Calculated properties

Compound & Space group & Functional & Conventional cell volume (Z = 4) [Å³] \\
\hline
GaCu2BSe4 & Ama2 & GGA-PBEsol & 610.6 \\